DFT results

ZrAl7 (Fm-3m) by r2SCAN meta-GGA → conventional cell volume 538.7 Å³, number of atoms in the cell 32, volume per atom 16.83 Å³
Ni$_3$IrY$_2$ (R-3m, no. 166) by GGA-PBEsol → conventional cell volume (hexagonal axes) 277.6 Å³, number of formula units Z 3
Ni$_3$Pt$_4$Mo (I4/mmm, no. 139) by r2SCAN meta-GGA → conventional cell volume 217.1 Å³, number of atoms in the cell 16
Cd$_3$Zn$_2$S$_2$Te$_3$ (Imm2, no. 44) by PET-MAD-S 1.6 (machine-learned potential) → conventional cell volume 565.9 Å³, number of formula units Z 2
CrFe2Pd2 (Fmmm) by rMS-RPBEl (remark: doubtful) → conventional cell volume (20 atoms) 268.5 Å³
PbLa$_2$N (P4/nmm, no. 129) by DFT-LDA → conventional cell volume (8 atoms) 208.3 Å³
GdI2 (P2/c) by r2SCAN+rVV10 → conventional cell volume 220.0 Å³, number of atoms in the cell 6
ZrSi$_2$N$_4$ (I-42d, no. 122) by GGA-PBE → conventional cell volume (Z = 4) 300.0 Å³, volume per atom 10.71 Å³
Ti$_3$S$_4$ (P6$_3$/m, no. 176) by r2SCAN meta-GGA → conventional cell volume (14 atoms) 265.3 Å³, volume per atom 18.95 Å³
H$_2$InFeS$_4$ (Pm, no. 6) by GGA-PBEsol → conventional cell volume (8 atoms) 131.1 Å³, volume per atom 16.39 Å³
CsAgF3 (I4/mcm) by GGA-PBEsol → conventional cell volume 344.6 Å³, number of formula units Z 4
TiNBr (R-3m, no. 166) by r2SCAN+rVV10 → conventional cell volume (hexagonal axes) 291.2 Å³, number of atoms in the cell 18